Computed values

1. La2IrIn in P4/mmm: r2SCAN interband ε2 at 3 eV 11, interband ε2 at 5 eV 8.3
2. 1L PtSe₂ in contact with PdBi₂: r2SCAN+rVV10 with HSE06 band edges (remark: this method failed a lab check: a barrier's change between two contacts, against spectra) electron barrier height 0.569 eV, hole barrier height 1.172 eV